{"compound": "tetragonal Hg3STe2", "space_group": "I-4m2, no. 119", "method": "Stillinger-Weber (force field)", "wavenumber of the lowest-lying optical phonon at the Brillouin zone centre (negative if imaginary) [cm-1]": 46.04}
{"compound": "VMoN2", "space_group": "Imm2", "method": "DFT (r2SCAN)", "wavenumber of the lowest-lying optical phonon at the Brillouin zone centre (negative if imaginary) [cm-1]": 262.2}
{"compound": "tetragonal Ga2AlP2Sb", "space_group": "I-4m2, no. 119", "method": "DFT-PBEsol", "wavenumber of the lowest-lying optical phonon at the Brillouin zone centre (negative if imaginary) [cm-1]": 62.56, "isotropic average of the lattice thermal conductivity tensor at 300 K [W/(m·K)]": 17.92, "κL (⊥ c, 300 K) [W/(m·K)]": 21.37, "mean phonon thermal conductivity κph at 300 K, excluding phonon-isotope scattering [W/(m·K)]": 18.22}
{"compound": "tetragonal CoCu2Al", "space_group": "P4/mmm, no. 123", "method": "EAM (force field)", "remark": "doubtful: it relaxed to a cell whose proportions differ from the given one's by over 8%", "wavenumber of the lowest-lying optical phonon at the Brillouin zone centre (negative if imaginary) [cm-1]": 139.1}
{"compound": "TaWMo2", "space_group": "Fm-3m", "method": "EAM (force field)", "wavenumber of the lowest-lying optical phonon at the Brillouin zone centre (negative if imaginary) [cm-1]": 160.3}
{"compound": "tetragonal TiAgCuRu", "space_group": "P4mm, no. 99", "method": "DFT-PBEsol", "wavenumber of the lowest-lying optical phonon at the Brillouin zone centre (negative if imaginary) [cm-1]": 117.9}
{"compound": "Nb2HfCN2", "space_group": "I4/mmm", "method": "DFT-PBEsol", "wavenumber of the lowest-lying optical phonon at the Brillouin zone centre (negative if imaginary) [cm-1]": 123.0}
{"compound": "Hf2VTiN4", "space_group": "I4/mmm", "method": "PET-OMat-S (machine-learned potential)", "remark": "not the ground state", "wavenumber of the lowest-lying optical phonon at the Brillouin zone centre (negative if imaginary) [cm-1]": -25.73}
{"compound": "tetragonal RuTaAl2", "space_group": "I4/mmm, no. 139", "system": "constrained to the TiTaAl2 lattice", "method": "PET-OMAD-S (machine-learned potential)", "wavenumber of the lowest-lying optical phonon at the Brillouin zone centre (negative if imaginary) [cm-1]": 61.32}
{"compound": "SrAg2Ga", "space_group": "R-3m", "method": "PET-OMat-S (machine-learned potential)", "wavenumber of the lowest-lying optical phonon at the Brillouin zone centre (negative if imaginary) [cm-1]": 24.38}
{"compound": "tetragonal RbLiCuBr4", "space_group": "I-4m2, no. 119", "method": "PET-OMat-S (machine-learned potential)", "wavenumber of the lowest-lying optical phonon at the Brillouin zone centre (negative if imaginary) [cm-1]": -31.26}
{"compound": "hexagonal NiAg3", "space_group": "P-6m2, no. 187", "method": "EAM (force field)", "wavenumber of the lowest-lying optical phonon at the Brillouin zone centre (negative if imaginary) [cm-1]": 53.19}
{"compound": "hexagonal close-packed Ti", "system": "-1.6% isotropic strain within the (0001) plane", "method": "WC", "wavenumber of the lowest-lying optical phonon at the Brillouin zone centre (negative if imaginary) [cm-1]": 113.1}
{"compound": "HfV2NbN4", "space_group": "P-6m2", "method": "DFT (r2SCAN)", "wavenumber of the lowest-lying optical phonon at the Brillouin zone centre (negative if imaginary) [cm-1]": 89.36}
{"compound": "orthorhombic Na2YTe2F", "space_group": "Cmmm, no. 65", "method": "DFT-PBEsol", "wavenumber of the lowest-lying optical phonon at the Brillouin zone centre (negative if imaginary) [cm-1]": 25.95}
{"compound": "cubic Li2LaGa", "space_group": "Fm-3m, no. 225", "method": "RPBE+D3", "wavenumber of the lowest-lying optical phonon at the Brillouin zone centre (negative if imaginary) [cm-1]": 87.82}